Q: What does r2SCAN give for La2TiNiO6 (space group Fm-3m) (remark: another spin order may be lower)?
A: The total magnetic moment per formula unit is 2.0 μB.

Task: estimate the HSE06 result for Cs3Mg2Cl7 (space group I4/mmm).
Answer: total magnetic moment per formula unit 0.00 μB

Q: What does r2SCAN give for Li2ZnB2O5 (space group P1)?
A: The total magnetic moment per formula unit is 0.00 μB.

Q: What does r2SCAN+rVV10 give for SnNbO3 (space group P-1)?
A: The total magnetic moment per formula unit is 0.00 μB.

Task: estimate the optB86b-vdW result for BaPb2Sb2 (space group P-3m1).
Answer: total magnetic moment per formula unit 0.00 μB

Q: What does r2SCAN+U give for GeW9O30 (space group P-1) (remark: the magnetic order is undecided)?
A: The total magnetic moment per formula unit is 2.0 μB.

Q: What does LDA give for PbTiCl6 (space group Pmma)?
A: The total magnetic moment per formula unit is 0.24 μB.

Task: estimate the r2SCAN result for Ta3Pd7Au2 (space group I4/mmm).
Answer: total magnetic moment per formula unit 0.00 μB

Task: estimate the rev-vdW-DF2 result for Pb2Th5O12 (space group I4/mmm).
Answer: total magnetic moment per formula unit 0.00 μB

Q: What does r2SCAN give for Mg2HgTe3 (space group Cmc21)?
A: The total magnetic moment per formula unit is 0.00 μB.

Task: estimate the WC result for MnPt7Si2 (space group I4/mmm) (remark: other calculations of this phase find no net moment).
Answer: total magnetic moment per formula unit 4.23 μB

Q: What does r2SCAN+U give for Fe8Si3O16 (space group P1)?
A: The total magnetic moment per formula unit is 2.00 μB.

Task: estimate the MS2 result for Ca2FeMoBi4 (space group P-4m2) (remark: another spin order may be lower).
Answer: total magnetic moment per formula unit 3.16 μB

Task: estimate the PBEsol+SOC result for NbCo4Ti5 (space group P4/mmm) (remark: doubtful).
Answer: total magnetic moment per formula unit 0.01 μB

Q: What does r2SCAN give for Li2Al2SiS6 (space group Fdd2)?
A: The total magnetic moment per formula unit is 0.00 μB.

Q: What does PBE give for Co3In4Ga3 (space group Im-3m) (remark: other calculations of this phase find no net moment)?
A: The total magnetic moment per formula unit is 0.72 μB.

Q: What does r2SCAN+U give for Bi4FeGa3O12 (space group R3c) (remark: the magnetic order is undecided)?
A: The total magnetic moment per formula unit is 0.00 μB.

Q: What does PBEsol give for LuNiPb (space group P-62m)?
A: The total magnetic moment per formula unit is 0.00 μB.

Task: estimate the r2SCAN+rVV10 result for MgGa2S4 (space group P-3m1).
Answer: total magnetic moment per formula unit 0.00 μB

Q: What does PBEsol give for TiMnGa2 (space group Cmmm) (remark: another spin order may be lower)?
A: The total magnetic moment per formula unit is 2.20 μB.

Task: estimate the PBE result for CoCu3 (space group Pm-3m) (remark: another spin order may be lower).
Answer: total magnetic moment per formula unit 1.22 μB

Task: estimate the r2SCANh result for Li2BeSiO4 (space group I-42m).
Answer: total magnetic moment per formula unit 0.00 μB

Q: What does SCAN give for BaMn2P2 (space group I4/mmm) (remark: other calculations of this phase find no net moment)?
A: The total magnetic moment per formula unit is 3.40 μB.

Task: estimate the r2SCAN result for NaAlPH (space group P63mc).
Answer: total magnetic moment per formula unit 0.00 μB

Task: estimate the r2SCAN+U result for LiNbO3-type FeInO3 (space group R3c).
Answer: total magnetic moment per formula unit 0.00 μB

Task: estimate the LDA+U result for C14H12CoN2O10 (space group P-1) (remark: doubtful: the run may have ended in a false, metastable or unconverged electronic or spin state).
Answer: total magnetic moment per formula unit 1.00 μB

Task: estimate the r2SCAN result for SrSc8Hf9N18 (space group P-31m).
Answer: total magnetic moment per formula unit 0.00 μB

Q: What does revPBE give for MoNiSi (space group F-43m) (remark: another spin order may be lower)?
A: The total magnetic moment per formula unit is 1.40 μB.

Task: estimate the PBEsol+SOC result for Rb2UBr6 (space group Fm-3m).
Answer: total magnetic moment per formula unit 1.62 μB

Task: estimate the r2SCAN result for BaAlSbO (space group P63mc).
Answer: total magnetic moment per formula unit 0.00 μB

Q: What does PBEsol give for Co2Pt7 (space group Fmmm)?
A: The total magnetic moment per formula unit is 6.13 μB.

Q: What does r2SCAN give for Fe7Ni2 (space group P-3m1)?
A: The total magnetic moment per formula unit is 21.37 μB.